Simulation summary

DFT (r2SCAN) gives amorphous silicon zirconium magnesium oxynitride (Zr/(Si+Zr+Mg) = 0.19, Mg/(Si+Zr+Mg) = 0.16, N/(N+O) = 0.53) (remark: a learned potential made the glass) a low-frequency dielectric constant of 11.154.